Computed values

DFT (r2SCAN) predicts that Hf3Mo2Au in P4/mmm has a convex hull distance ΔE_hull of 70 meV atom⁻¹, an E_coh per atom of 5.87 eV per atom, a density of states at the Fermi energy of 0.84 per eV per atom, a bare linear specific-heat coefficient γ_b of 11.88 mJ/(mol K²), a density of 13.8 g cm⁻³ and a spin-orbit-corrected formation energy per atom of -0.258 eV per atom.

r²SCAN+U+rVV10 predicts that rhombohedral Cl12 Fe3 Sr1 in R3c has a convex hull distance ΔE_hull of 121 meV atom⁻¹, a density of states at the Fermi energy of 0.57 per eV per atom, a bare linear specific-heat coefficient γ_b of 21.6 mJ/(mol K²) and a density of 2.22 g cm⁻³.

DFT (r2SCAN) gives orthorhombic Co1 P1 S1 in Pbca a vib. entropy (50 K) of 0.9 J/(mol K), a vib. entropy (100 K) of 7.5 J/(mol K), a vib. entropy (200 K) of 30.9 J/(mol K), a vib. entropy (298 K) of 52.8 J/(mol K), a vib. entropy (600 K) of 99.6 J/(mol K) and a vib. entropy (1000 K) of 136.5 J/(mol K).

r²SCAN+rVV10 predicts that tetragonal Ni1 Sb4 Y2 in P4̄m2 has a convex hull distance ΔE_hull of 33 meV atom⁻¹, an E_coh per atom of 4.40 eV per atom, a density of states at the Fermi energy of 0.41 per eV per atom, a bare linear specific-heat coefficient γ_b of 6.79 mJ/(mol K²), a density of 6.97 g cm⁻³ and a spin-orbit-corrected formation energy per atom of -0.860 eV per atom.

DFT (r2SCAN) predicts that monoclinic Ca2 In2 Mg3 in C2/m has a convex hull distance ΔE_hull of 62 meV atom⁻¹, an E_coh per atom of 2.31 eV per atom, a density of states at the Fermi energy of 0.39 per eV per atom, a bare linear specific-heat coefficient γ_b of 6.51 mJ/(mol K²) and a density of 3.28 g cm⁻³.

DFT (r2SCAN) predicts that hexagonal Cu3 Ni2 Zn3 in P6̄2m has a convex hull distance ΔE_hull of 100 meV atom⁻¹, an E_coh per atom of 3.24 eV per atom, a density of states at the Fermi energy of 0.33 per eV per atom, a bare linear specific-heat coefficient γ_b of 6.16 mJ/(mol K²) and a density of 8.63 g cm⁻³.

DFT (r2SCAN) gives tetragonal Cr1 Cu1 Ga2 Pd4 in P4/mmm a convex hull distance ΔE_hull of 38 meV atom⁻¹, an E_coh per atom of 4.13 eV per atom, a density of states at the Fermi energy of 0.27 per eV per atom, a bare linear specific-heat coefficient γ_b of 5.12 mJ/(mol K²) and a density of 9.96 g cm⁻³.

DFT (r2SCAN) predicts that hexagonal Os2 Yb1 in P6₃/mmc has a convex hull distance ΔE_hull of 0.0 meV atom⁻¹, an E_coh per atom of 6.31 eV per atom, a density of states at the Fermi energy of 1.44 per eV per atom, a bare linear specific-heat coefficient γ_b of 10.20 mJ/(mol K²), a density of 17.56 g cm⁻³ and a spin-orbit-corrected formation energy per atom of -0.289 eV per atom.

DFT (r2SCAN) gives orthorhombic In4 Ir1 La1 in Cmcm a convex hull distance ΔE_hull of 0.0 meV atom⁻¹, an E_coh per atom of 4.02 eV per atom, a density of states at the Fermi energy of 0.34 per eV per atom, a bare linear specific-heat coefficient γ_b of 4.74 mJ/(mol K²), a density of 9.16 g cm⁻³ and a spin-orbit-corrected formation energy per atom of -0.573 eV per atom.

PBEsol+DMFT gives TaNb2Cr2Mo in Cmmm an electronic specific heat coefficient of 13.302 mJ/(mol K²).

r²SCAN+rVV10 gives orthorhombic C₂H₅Cl₃O in Pca2₁ a vib. entropy (50 K) of 43 J/(mol K), a vib. entropy (100 K) of 92 J/(mol K), a vib. entropy (200 K) of 163 J/(mol K), a vib. entropy (298 K) of 212 J/(mol K), a vib. entropy (600 K) of 324 J/(mol K) and a vib. entropy (1000 K) of 428 J/(mol K).

DFT (r2SCAN) predicts that SrCu4Zn8 in I4/mmm has a convex hull distance ΔE_hull of 50 meV atom⁻¹, an E_coh per atom of 2.38 eV per atom, a density of states at the Fermi energy of 0.40 per eV per atom, a bare linear specific-heat coefficient γ_b of 12.2 mJ/(mol K²) and a density of 7.42 g cm⁻³.

DFT (r2SCAN) predicts that tetragonal Au1 Pt4 Sn3 Sr2 in P4̄m2 has a convex hull distance ΔE_hull of 46 meV atom⁻¹, an E_coh per atom of 4.72 eV per atom, a density of states at the Fermi energy of 0.45 per eV per atom, a bare linear specific-heat coefficient γ_b of 10.5 mJ/(mol K²), a density of 11 g cm⁻³ and a spin-orbit-corrected formation energy per atom of -0.735 eV per atom.

DFT (r2SCAN) gives monoclinic B1 Ni3 Zn2 in C2/m a convex hull distance ΔE_hull of 0.0 meV atom⁻¹, an E_coh per atom of 4.13 eV per atom, a density of states at the Fermi energy of 0.42 per eV per atom, a bare linear specific-heat coefficient γ_b of 5.94 mJ/(mol K²) and a density of 8.46 g cm⁻³.

PBEsol+DMFT gives cubic Co1 Fe1 Ga1 V1 in F4̄3m an electronic specific heat coefficient of 26.516 mJ/(mol K²).

DFT (r2SCAN) predicts that tetragonal Cr3 Pd1 Pt12 in P4/mmm has a convex hull distance ΔE_hull of 0.0 meV atom⁻¹, an E_coh per atom of 5.44 eV per atom, a density of states at the Fermi energy of 1.26 per eV per atom, a bare linear specific-heat coefficient γ_b of 47.5 mJ/(mol K²), a density of 18.1 g cm⁻³ and a spin-orbit-corrected formation energy per atom of -0.258 eV per atom.

DFT (r2SCAN) gives tetragonal Mg1 Ru5 Si4 in P4/mmm a convex hull distance ΔE_hull of 37 meV atom⁻¹, an E_coh per atom of 5.76 eV per atom, a density of states at the Fermi energy of 0.34 per eV per atom, a bare linear specific-heat coefficient γ_b of 8.0 mJ/(mol K²) and a density of 8.30 g cm⁻³.

r²SCAN+U, harmonic, at constant volume gives columbite-type ZnV₂O₆ a vibrational heat capacity C_v at 298 K from r2SCAN+U harmonic phonons of 162.9 J/(mol K).

DFT (r2SCAN) predicts that tetragonal P1 Pt5 Tl1 in P4/mmm has a convex hull distance ΔE_hull of 0.0 meV atom⁻¹, an E_coh per atom of 5.13 eV per atom, a density of states at the Fermi energy of 0.19 per eV per atom, a bare linear specific-heat coefficient γ_b of 3.22 mJ/(mol K²), a density of 17.82 g cm⁻³ and a spin-orbit-corrected formation energy per atom of -0.243 eV per atom.

DFT (r2SCAN) predicts that ScMg2Au3 in P4/mmm has a convex hull distance ΔE_hull of 22 meV atom⁻¹, an E_coh per atom of 3.66 eV per atom, a density of states at the Fermi energy of 0.40 per eV per atom, a bare linear specific-heat coefficient γ_b of 5.64 mJ/(mol K²), a density of 10.44 g cm⁻³ and a spin-orbit-corrected formation energy per atom of -0.720 eV per atom.

DFT (r2SCAN) predicts that Y5AgGa4 in P4/mmm has a convex hull distance ΔE_hull of 91 meV atom⁻¹, an E_coh per atom of 4.07 eV per atom, a density of states at the Fermi energy of 0.52 per eV per atom, a bare linear specific-heat coefficient γ_b of 12.3 mJ/(mol K²) and a density of 6.02 g cm⁻³.

DFT (r2SCAN) predicts that orthorhombic Cu3 Ga1 Sc2 in Fmmm has a convex hull distance ΔE_hull of 55 meV atom⁻¹, an E_coh per atom of 4.11 eV per atom, a density of states at the Fermi energy of 0.60 per eV per atom, a bare linear specific-heat coefficient γ_b of 8.52 mJ/(mol K²) and a density of 6.12 g cm⁻³.

DFT (r2SCAN) predicts that hexagonal In1 Si3 Zr5 in P6₃/mcm has a convex hull distance ΔE_hull of 201 meV atom⁻¹, an E_coh per atom of 5.62 eV per atom, a density of states at the Fermi energy of 0.83 per eV per atom, a bare linear specific-heat coefficient γ_b of 17.46 mJ/(mol K²) and a density of 6.29 g cm⁻³.

PET-MAD, harmonic, at constant volume, on a structure that the potential relaxed and DFT didn't predicts that monoclinic O7 Sn2 W1 in P2₁ has a harmonic phonon heat capacity at 298 K calculated with a machine-learned potential of 184 J/(mol K).